CaIr6In6 in Immm by r2SCAN => colour CIELAB (L*) 80, colour CIELAB (a*) -3, colour CIELAB (b*) 7, colour CIELAB (C*) 7
Zr-Cr-Al compound ZrCrAl6 in P4/mmm, no. 123 by r2SCAN => colour CIELAB (L*) 77, colour CIELAB (a*) 2, colour CIELAB (b*) -4, colour CIELAB (C*) 4